[r2SCAN+rVV10] BaRhPtBi2 (P2_1/m, No. 11): resistivity–mean free path product along the worst axis = 104 ×10⁻¹⁶ Ω m²
[r2SCAN with HSE06 band edges] arsenopyrite-type RuSbTe (P2_1/c, No. 14), Te vacancy (VTe) (remark: further charges may be stable): 0–0 transition energy for electron capture starting from charge state +1 = 0.72 eV, lattice reorganization energy λ (e⁻ capture, initial q = +1) = 0.10 eV, luminescence band maximum for radiative capture of an electron by the defect with charge +1 = 0.62 eV, full width at half maximum of the emission band at room temperature for electron capture at charge +1 = 0.17 eV
[DFT-r2SCAN] Ir4NbV3 (I4/mmm, No. 139): lowest q = 0 optical phonon frequency ν_opt (minus sign if imaginary) = 71.76 cm-1
[DFT-HSE06] SrCa2O3 (P-3m1, No. 164), N-on-O substitution (NO), crystallographic site 1b, atomic coordinates (0, 0, 0.5) (remark: further charges may be stable): (+1/0) donor level above the valence band = 1.09 eV, (+1/0) donor level below the conduction band = 3.91 eV, (0/−1) acceptor level above the valence band = 2.53 eV, (0/−1) acceptor level below the conduction band = 2.47 eV
[DFT-r2SCAN] VCrPt2 (P4/mmm, No. 123): mean atoms-in-molecules (AIM) charge on V = 1.19 e, mean atoms-in-molecules (AIM) charge on Cr = 0.90 e, mean atoms-in-molecules (AIM) charge on Pt = -1.04 e
[DFT-r2SCAN] VGe2 (I4/mmm): zz component of the V electric-field-gradient tensor in its principal axis system = 0.26 ×10²¹ V/m², ηQ(V) = 0.00, magnitude of the V quadrupole coupling constant = 0.326 MHz, highest V NQR frequency = 0.070 MHz, zz component of the Ge electric-field-gradient tensor in its principal axis system = 0.48 ×10²¹ V/m², ηQ(Ge) = 0.00
[DFT-r2SCAN] Li2Si2O5 (Ccc2): high-frequency dielectric constant ε∞ = 2.41, ionic contribution to the dielectric constant = 2.52, index of refraction (n) = 1.55, linear birefringence = 0.012, reflectivity below the band gap = 0.047, high-frequency polarizability α∞ = 7.75 Å³ per formula unit; vs measured: refractive index = 1.558 (low-temperature form, at 589 nm, greatest principal value)
[DFT-r2SCAN] K6RhF12 (P-1, No. 2): 3p orbital population per K atom (occupied states) = 6.0, mean energy of the filled potassium 3p states measured from the valence band edge = -10.55 eV, 4d orbital population per Rh atom (occupied states) = 6.6, mean energy of the filled rhodium 4d states measured from the valence band edge = -3.21 eV, 2p orbital population per F atom (occupied states) = 5.6, mean energy of the filled fluorine 2p states measured from the valence band edge = -2.61 eV
[HSE06 + spin-orbit coupling] Hf2ZrNi4Bi4 (I-42m), electrons: maximum PF/τ at room temperature = 10 ×10¹⁰ W/(m K² s), maximum PF/τ at 600 K = 35 ×10¹⁰ W/(m K² s), maximum PF/τ at 900 K = 64 ×10¹⁰ W/(m K² s)
[r2SCAN+rVV10] amorphous 76.5ZnO–23.5Ga2O3 (mol%) (remark: a learned potential made the glass): optical dielectric constant = 3.89, relative permittivity εr (static) = 13.8
[DFT-r2SCAN] La3PtAl3Ge2 (P-62m, No. 189): optical dielectric constant (real part, 633 nm) = 8.1, imaginary part of the dielectric function at 633 nm = 23
[r2SCAN+rVV10] ordered CdSe0.75S0.25 (Pmn2_1, No. 31): zz component of the S electric-field-gradient tensor in its principal axis system = -0.185 ×10²¹ V/m², ηQ(S) = 0.34, magnitude of the S quadrupole coupling constant = 0.310 MHz, highest S NQR frequency = 0.158 MHz
[DFT-HSE06] PmCl3 (P6_3/mmc, No. 194) (remark: 4f levels left out): calculated minimum direct band gap = 4.41 eV
[GW (G0W0 from r2SCAN)] RuPSe (P2_1/c, No. 14): calculated minimum direct band gap = 1.22 eV, quasiparticle weight at the valence band maximum = 0.76, Z factor at the conduction band edge = 0.74, calculated fundamental gap including spin–orbit effects = 0.64 eV, calculated spin-orbit-corrected direct band-gap energy = 1.22 eV
[DFT-HSE06] wurtzite AlN (P63mc), B on Al's site next to C on N's site (remark: B_Al–C_N(+5) has rearranged away from the named sites; B_Al–C_N(+5) may not be converged; C_N(+4) may not be converged): E_bind for (B_Al–C_N)⁺⁵ formed from B_Al⁺¹ + C_N⁺⁴ (positive means attraction) = 2.96 eV
[a dielectric-dependent hybrid + spin-orbit coupling] Sr0.5Pb0.5Zr0.25Hf0.75O3/BiScO3 heterostructure on LaInO3(001): VBM of Sr0.5Pb0.5Zr0.25Hf0.75O3 relative to BiScO3 = 0.152 eV, calculated energy gap of Sr0.5Pb0.5Zr0.25Hf0.75O3 = 4.347 eV, calculated energy gap of BiScO3 = 3.423 eV